DFT results

r²SCAN run on hexagonal NiOs3Y2(0001) surface (P63/mmc, no. 194), spin-restricted finished: electron work function = 2.46 eV
r²SCAN run on 6H-BaFeO3(10-11) surface, BaO-terminated, with Ba2O5 beneath finished: electron work function = 3.63 eV
r2SCAN+rVV10 run on cubic AgAuMgTi(110) surface (F-43m, no. 216), 6.8 Å thick finished: electron work function = 4.15 eV
r²SCAN run on orthorhombic AlCa3Zn3(100) surface (Cmcm, no. 63), AlCa3Zn3-terminated, with AlCa3Zn3 beneath finished: electron work function = 3.37 eV
r²SCAN run on tetragonal In4PtRh(101) surface (P4/mmm, no. 123), terminated by 2 In, with RhPt beneath finished: electron work function = 4.10 eV
r²SCAN run on hexagonal B2LuMn3(11-21) surface (P6/mmm, no. 191) finished: electron work function = 3.91 eV
r²SCAN run on hexagonal Mn3Sn(0001) surface (P63/mmc, no. 194), 8.5 Å thick (remark: doubtful) finished: electron work function = 4.25 eV
r²SCAN run on Ba2Sr2Zn, slab model of the (001) surface, thickness: approx. 13 Å, indexing: ordered cell finished: electron work function = 2.80 eV
HSE run on tetragonal GaSc5Te4(100) surface (I4/m, no. 87), 9.1 Å thick finished: electron work function = 3.20 eV
r²SCAN run on NiBi (Cmcm), (110) surface, ending in Bi over Ni finished: electron work function = 4.04 eV
r²SCAN run on Nb5Si3B (P63/mcm), (10-10) surface finished: electron work function = 4.63 eV
r²SCAN run on tetragonal BaGe2Ni2(101) surface (I4/mmm, no. 139), Ge-terminated, with Ni beneath finished: electron work function = 4.16 eV